First-principles data

CdIn2 (Fm-3m, No. 225) by DFT-LDA -> lowest optical phonon at the zone centre (negative if imaginary) 93.10 cm⁻¹
BeZnSTe (R3m, No. 160) by GGA-PBEsol -> lowest optical phonon at the zone centre (negative if imaginary) 82.39 cm⁻¹
HfNbGe2 (P4/mmm) by r²SCAN -> lowest optical phonon at the zone centre (negative if imaginary) 76.97 cm⁻¹, resistivity from phonons at 300 K (in the basal plane) 67.02 μΩ cm, resistivity from phonons at 300 K (along c) 45.70 μΩ cm, electron-phonon coupling constant λ 0.932, electrons' mean free path at 300 K 2.762 nm
ordered PdGe0.5Si0.5 (Pmm2, No. 25) by GGA-PBEsol -> lowest optical phonon at the zone centre (negative if imaginary) 111.1 cm⁻¹, electron-phonon coupling constant λ 0.286, electrons' mean free path at 300 K 13.11 nm